orthorhombic ZrRh2Ge (Cmcm)
functional: r²SCAN
reflectance (450 nm): 48 %
reflectance (550 nm): 48 %
reflectance (633 nm): 49 %
reflectance (650 nm): 51 %